DFT results

Li₂TlBi in R3̄m / r2SCAN+rVV10 / unit cell volume (hexagonal axes, 36 atoms): 815.0 Å³
hcp Cu in P63/mmc / DFT-PBEsol / unit cell volume (2 atoms): 22.73 Å³
In₂Zr₂TiS₆ in C2/m / DFT-r2SCAN / unit cell volume (22 atoms): 512.8 Å³ / volume per atom: 23.31 Å³
ZrTiNi₄Si₄ in Cmmm / MS-B86bl / unit cell volume: 264.5 Å³ / number of formula units Z: 2